Computed values

Crystal	Space group	Case	Functional	Result
BaO3SrZn	Imm2	-	DFT-PBE	electron effective mass 0.58 m_0
CuO	Cccm	double counting: following, kelvin: 600	PBEsol+DMFT at 600 K	smaller of the magnetic-ion shares of the valence and conduction band edge states in DMFT, taken as 0 when no gap exists or a wide band sets it 43 %